Simulation summary

compound  symmetry  method  result
Ca5Sb3F  P6_3/mcm  r²SCAN  conventional cell volume 475.0 Å³; number of atoms in the cell 18
Zr4GaSi  I422  GGA-PBEsol  conventional cell volume (Z = 2) 231.2 Å³
Pb5C3Ge2  P3m1  GGA-PBEsol  conventional cell volume (10 atoms) 226.2 Å³; volume per atom 22.62 Å³
ZrPd4Sn  Cmmm  r²SCAN  conventional cell volume (12 atoms) 201.2 Å³